Calculated properties

Compound	Space group	Theory	Result
gamma-copper monobromide	#216	hybrid DFT (HSE06)	volume of the conventional unit cell 188.6 Å³; number of formula units Z 4
Pb₃ZrTi₂O₉ (lead zirconium titanium oxide)	#6	DFT (PBEsol)	volume of the conventional unit cell (15 atoms) 197.8 Å³
germanium(II) sulfide	#14	r²SCAN+D4	volume of the conventional unit cell (Z = 8) 345.1 Å³
ErTmPdPt	F-43m	DFT (PBE)	volume of the conventional unit cell 331.4 Å³; number of formula units Z 4
cubic aluminium arsenide	-	PW91	volume of the conventional unit cell (8 atoms) 191.4 Å³
NdMn₉Si₄ (neodymium manganese silicide)	#140	DFT (PBE)	volume of the conventional unit cell 720.7 Å³; number of atoms in the cell 56
Li₃B₅O₈(OH)₂	#92	DFT (r2SCAN)	volume of the conventional unit cell (Z = 4) 676.0 Å³
PdH2S4	C2/m	r²SCAN+rVV10	volume of the conventional unit cell 236.6 Å³; number of formula units Z 2
SiZrN₂	#123	PET-OMAD-S (machine-learned potential)	volume of the conventional unit cell 44.22 Å³; number of formula units Z 1; volume per atom 11.05 Å³
ThCoP (thorium cobalt phosphide)	#194	DFT (r2SCAN)	volume of the conventional unit cell 108.0 Å³; number of formula units Z 2
Ti₄Bi₃ intermetallic	#220	DFT (r2SCAN)	volume of the conventional unit cell 614.9 Å³; number of atoms in the cell 28; volume per atom 21.96 Å³
ordered Zr₀.₅Ti₀.₅Se₂	#12	MACE-MPA-0 (machine-learned potential)	volume of the conventional unit cell 628.6 Å³; number of atoms in the cell 24; volume per atom 26.19 Å³
Cu₂InAlO₄ (copper indium aluminum oxide)	#10	DFT (PBE)	volume of the conventional unit cell 98.56 Å³; number of atoms in the cell 8
CsPbClI₂	#123	MACE-MPA-0 (machine-learned potential)	volume of the conventional unit cell (Z = 1) 237.9 Å³
stishovite (silicon(IV) oxide)	-	BKS (force field)	volume of the conventional unit cell (6 atoms) 45.75 Å³; volume per atom 7.626 Å³
dititanium nitride	#141	PET-OMat-S (machine-learned potential)	volume of the conventional unit cell 153.3 Å³; number of atoms in the cell 12